Calculated properties

| Formula | Theory | Remark | Valence offset (film less substrate) [eV] | Conduction offset (film less substrate) [eV] |
|---|---|---|---|---|
| tetragonal ZnSnAs2(100)/tetragonal AlInAs2(001) [zincblende (100)] stack, lattice match 3 | hybrid DFT (HSE06) | not checked against measurements | 0.33 | -0.42 |